First-principles data

compound & symmetry & functional & result & lab value \\
\hline
magnetoplumbite-type strontium hexaaluminate & - & DFT-r2SCAN & ΔE$_{hull}$ 0.0 meV per atom; E$_{coh}$ per atom 6.41 eV per atom; mass per unit volume 4.03 g/cm3 & - \\
CsCrTiF6 & C2 & r2SCAN+U & ΔE$_{hull}$ 8 meV per atom; mass per unit volume 3.82 g/cm3 & - \\
RbNp(SO4)2 & P21/c & r2SCAN+U & ΔE$_{hull}$ 0.0 meV per atom; mass per unit volume 4.93 g/cm3 & - \\
C$_{14}$H$_{9}$Cl$_{2}$N & P$\bar{1}$ & r2SCAN+rVV10 & ΔE$_{hull}$ 222 meV per atom; E$_{coh}$ per atom 5.29 eV per atom; mass per unit volume 1.58 g/cm3 & - \\
Rb$_{2}$LaNpSe$_{4}$ & P2/m & r2SCAN+rVV10 & ΔE$_{hull}$ 1 meV per atom; E$_{coh}$ per atom 4.64 eV per atom; mass per unit volume 5.45 g/cm3; energy of formation including the spin-orbit interaction -1.914 eV per atom & - \\
Tl$_{2}$Co(H$_{2}$P$_{2}$O$_{7}$)$_{2}$·2H$_{2}$O & P$\bar{1}$ & r2SCAN+U & ΔE$_{hull}$ 0.0 meV per atom; mass per unit volume 3.83 g/cm3; energy of formation including the spin-orbit interaction -1.762 eV per atom & - \\
lanthanum selenite (La$_{2}$(SeO$_{3}$)$_{3}$) & Pnma & DFT-r2SCAN & ΔE$_{hull}$ 0.0 meV per atom; E$_{coh}$ per atom 4.97 eV per atom; mass per unit volume 5.07 g/cm3 & - \\
PuNbO4 & C2/c & DFT-r2SCAN & ΔE$_{hull}$ 0.0 meV per atom; E$_{coh}$ per atom 6.77 eV per atom; mass per unit volume 8.45 g/cm3; energy of formation including the spin-orbit interaction -3.254 eV per atom & density = 8.29 g/cm³ (monoclinic) \\
Cs5As2At & I4/mcm & r2SCAN+rVV10 & ΔE$_{hull}$ 6 meV per atom; mass per unit volume 4.53 g/cm3; energy of formation including the spin-orbit interaction -0.772 eV per atom & - \\
SrCd$_{2}$UO$_{6}$ & R3 & DFT-r2SCAN & ΔE$_{hull}$ 87 meV per atom; E$_{coh}$ per atom 5.13 eV per atom; mass per unit volume 7.11 g/cm3; energy of formation including the spin-orbit interaction -2.511 eV per atom & - \\
SrCoP$_{2}$O$_{7}$ & P2$_{1}$/c & r2SCAN+U & ΔE$_{hull}$ 0.0 meV per atom; mass per unit volume 3.81 g/cm3 & - \\
BaPb$_{2}$Se$_{3}$ & Immm & r2SCAN+rVV10 & ΔE$_{hull}$ 17 meV per atom; E$_{coh}$ per atom 3.98 eV per atom; mass per unit volume 6.97 g/cm3; energy of formation including the spin-orbit interaction -1.153 eV per atom & - \\